Simulation summary

- InPd4SnZn2 (space group #123): r2SCAN average Bader volume of Pd 17.7 Å³, average Bader volume of Zn 12.2 Å³, average Bader volume of In 15.4 Å³, average Bader volume of Sn 16.2 Å³
- MgRuB (space group Cmcm): r2SCAN average Bader volume of Mg 5.8 Å³, average Bader volume of Ru 21.4 Å³, average Bader volume of B 11.6 Å³
- RbNa2Tl3I6 (space group C2/m): r2SCAN+rVV10 average Bader volume of Rb 28.5 Å³, average Bader volume of Na 10.8 Å³, average Bader volume of Tl 34.3 Å³, average Bader volume of I 54.7 Å³
- Ba2ZnHfSe5 (space group Cmc21): r2SCAN+rVV10 average Bader volume of Ba 26.4 Å³, average Bader volume of Zn 14.8 Å³, average Bader volume of Hf 13.7 Å³, average Bader volume of Se 33.5 Å³
- Li2Mo2O10U (space group #2): r2SCAN average Bader volume of Li 3.2 Å³, average Bader volume of U 15.1 Å³, average Bader volume of Mo 11.0 Å³, average Bader volume of O 18.1 Å³
- TlMn2Cl5 (space group Cmcm): r2SCAN+U+rVV10 average Bader volume of Tl 28.9 Å³, average Bader volume of Mn 11.6 Å³, average Bader volume of Cl 28.1 Å³
- In5La (space group #71): r2SCAN average Bader volume of La 24.2 Å³, average Bader volume of In 27.2 Å³
- Cl4CoKTl (space group #11): r2SCAN+U+rVV10 average Bader volume of K 21.7 Å³, average Bader volume of Tl 29.7 Å³, average Bader volume of Co 12.3 Å³, average Bader volume of Cl 32.3 Å³